Simulation summary

[r²SCAN with HSE06 band edges] Sr7Zr(BO3)6 [R-3], B vacancy: ε(2+/+) − Ev = 0.65 eV, Ec − ε(2+/+) = 5.21 eV, ε(+/0) − Ev = 1.41 eV, Ec − ε(+/0) = 4.46 eV, ε(0/-) − Ev = 2.37 eV, Ec − ε(0/-) = 3.50 eV
[r²SCAN+rVV10 with HSE06 band edges] Ge3SeS2 [P2_1/m, no. 11], S_i defect (remark: further charges may be stable): ε(0/2-) − Ev = 0.72 eV, Ec − ε(0/2-) = 0.18 eV